{"compound": "SrNiF5", "space_group": "P212121", "method": "r²SCAN+U", "electron effective mass along c [mₑ]": 8.8, "electron effective mass along a [mₑ]": 28, "electron effective mass me* along the b direction [mₑ]": 37}
{"compound": "Sr6SbP5", "space_group": "P31m", "system": "on the lattice of Ca6SbP5", "method": "GAM", "theoretical energy band gap [eV]": 0.58}